DFT results

Task: estimate the PBEsol result for Be2CdZnSe4 [R3m].
Answer: unit-cell volume (hexagonal axes) 499.6 Å³ and number of formula units Z 3

Task: estimate the r²SCAN result for Ag2Mg2P4Sr3 [P-3m1, trigonal].
Answer: unit-cell volume (Z = 1) 256.9 Å³

Task: estimate the r²SCAN result for RhPt3Zn4 [P4/mmm].
Answer: unit-cell volume (8 atoms) 110.8 Å³

Task: estimate the r²SCAN result for HfS [P63/mmc].
Answer: unit-cell volume 67.40 Å³ and number of atoms in the cell 4

Q: What does r2SCAN+rVV10 give for CsI3V [P63/mmc, hexagonal]?
A: The unit-cell volume (10 atoms) is 380.5 Å³.

Q: What does optB88-vdW give for Hf2O6Ti [C222, orthorhombic]?
A: The unit-cell volume (18 atoms) is 412.9 Å³.

Q: What does r²SCAN give for Lu2NbO8V [I-4m2, tetragonal]?
A: The unit-cell volume (Z = 2) is 323.2 Å³.

Q: What does PBEsol give for Cl6Cu2NaSc [R-3, rhombohedral]?
A: The unit-cell volume (hexagonal axes, Z = 3) is 674.0 Å³.

Task: estimate the r²SCAN result for Ca2Ir2La [Immm, orthorhombic].
Answer: unit-cell volume (Z = 2) 243.3 Å³

Task: estimate the HSE06 result for ClF3Li2Pd [Amm2, orthorhombic].
Answer: unit-cell volume 200.6 Å³, number of formula units Z 2 and volume per atom 14.33 Å³

Q: What does PBEsol give for BiFe2O6Sc [R3, rhombohedral]?
A: The unit-cell volume (hexagonal axes) is 327.9 Å³ and the number of atoms in the cell is 30.

Q: What does OFR2 give for GaAl3P3As [Pmm2]?
A: The unit-cell volume (8 atoms) is 166.8 Å³ and the volume per atom is 20.85 Å³.